Computed values

When the sodium strontium rhenium nitride NaSr2ReN4 [P2_1/m, No. 11] is calculated with r2SCAN, the effective hole mass parallel to b is 0.98 mₑ, the effective mass of holes at 9° to the ab-plane normal is 5.2 mₑ and the hole effective mass mh* at 9° from [100] is 9.9 mₑ.

When alpha-SnSe [Pnma] (carriers: electrons) is calculated with HSE06 with spin-orbit coupling where it matters, over all directions, the conduction-band effective mass is 0.15 mₑ.